Computed values

Ga4 S7 Sr1 (#15) was studied in r2SCAN, where its conventional cell volume equals 1179 Å³, its number of formula units Z equals 4 and its volume per atom equals 24.57 Å³. Within PBEsol, Ca1 Ge1 Ru1 (#129) is found to have a unit cell volume of 121.2 Å³, a number of formula units Z of 2 and a volume per atom of 20.20 Å³. Within r²SCAN+rVV10, zinc-blende MnSe is found to have a cell volume (Z = 4) of 196.2 Å³ and a volume per atom of 24.52 Å³. Within LDA, Al3 B2 Ga1 N6 (#156) is found to have a cell volume V of 108.6 Å³ and a number of atoms in the cell of 12. As1 Ca2 Sb2 (#71) was studied in r²SCAN+SOC, where its unit cell volume (Z = 2) equals 272.6 Å³. Within PBE, C1 Ge3 (#186) is found to have a unit cell volume of 141.4 Å³ and a number of formula units Z of 2. Al4 Ir1 Pt3 (#146) was studied in PBEsol, where its cell volume V (hexagonal axes, 24 atoms) equals 343.6 Å³ and its volume per atom equals 14.32 Å³. Fe1 Li1 Lu4 O8 (#65) was studied in PBE+U, where its unit cell volume equals 314.4 Å³ and its number of atoms in the cell equals 28. Al2 As3 Ga1 (#44) was studied in GFN1-xTB (tight binding), where its volume of the conventional unit cell equals 269.3 Å³ and its number of atoms in the cell equals 12. Th5C4F (C2/m) was studied in r2SCAN, where its unit cell volume equals 382.8 Å³, its number of atoms in the cell equals 20 and its volume per atom equals 19.14 Å³. Fe3Al2Si3 (P-1) was studied in PBEsol, where its conventional cell volume equals 191.2 Å³, its number of formula units Z equals 2 and its volume per atom equals 11.95 Å³. Mg3 S3 Se4 Zn4 (#44) was studied in vdW-DF-cx, where its volume of the unit cell (Z = 2) equals 656.4 Å³. Within LDA, CsN2 (I4/mmm) is found to have a unit cell volume (6 atoms) of 138.4 Å³ and a volume per atom of 23.07 Å³. Se4 Y2 Zn1 (#62) was studied in r²SCAN+rVV10, where its unit cell volume equals 755.4 Å³ and its number of atoms in the cell equals 28. Within r2SCAN, Gd2 Pt1 (#62) is found to have a unit cell volume (12 atoms) of 308.5 Å³. CaCd2As2 (P-3m1) was studied in r2SCAN, where its cell volume V equals 121.4 Å³ and its number of formula units Z equals 1. Within r2SCAN, K2 Mn1 Se4 Ti1 (#121) is found to have a unit-cell volume of 435.2 Å³, a number of atoms in the cell of 16 and a volume per atom of 27.20 Å³. Within MS1, Ge3 N4 O2 Si1 (#1) is found to have a unit cell volume of 133.1 Å³ and a number of formula units Z of 1. Hf2 K1 Lu1 O6 (#164) was studied in PBE, where its unit-cell volume (Z = 1) equals 132.3 Å³ and its volume per atom equals 13.23 Å³. Within PET-OMAD-S+D3(BJ) (machine-learned potential), Cd1 Se2 Te1 Zn2 (#156) is found to have a cell volume V of 151.3 Å³ and a number of formula units Z of 1. B11 TiCu was studied in MACE-MPA-0 (machine-learned potential), where its conventional cell volume (Z = 2) equals 57.64 Å³. Within r²SCAN+U, Ca1 Cr2 O4 (#63) is found to have a conventional cell volume (28 atoms) of 288.7 Å³. Within SCAN, MgAl2ZrO6 (P4/mmm) is found to have a unit cell volume of 94.41 Å³ and a number of atoms in the cell of 10. Ca1 Rh3 Sc2 (#123) was studied in r2SCAN, where its conventional cell volume (6 atoms) equals 105.2 Å³. B2 Ba1 O8 Si2 (#165) was studied in PBEsol, where its unit cell volume (26 atoms) equals 314.9 Å³. Within LDA, C1 Si3 (#156) is found to have a unit cell volume of 56.69 Å³, a number of formula units Z of 1 and a volume per atom of 14.17 Å³. Within r2SCAN, C9 Sc6 Ta2 Zr2 (#2) is found to have a volume of the conventional unit cell of 247.2 Å³, a number of formula units Z of 1 and a volume per atom of 13.01 Å³. Within r2SCAN, Ge1 Pb1 Sr1 (#62) is found to have a volume of the conventional unit cell (Z = 4) of 355.6 Å³. Pd1 Pt3 (#194) was studied in PBEsol, where its cell volume equals 119.7 Å³ and its number of formula units Z equals 2. Ag3 Cl4 Cu1 (#166) was studied in LDA, where its conventional cell volume (hexagonal axes) equals 439.4 Å³ and its number of formula units Z equals 3. Within r2SCAN, Au1 Nb6 V1 (#38) is found to have a conventional cell volume of 277.0 Å³, a number of atoms in the cell of 16 and a volume per atom of 17.31 Å³. Within r²SCAN+U, Fe2GaO2(BO3) (Pbam) is found to have a cell volume V (Z = 4) of 355.0 Å³.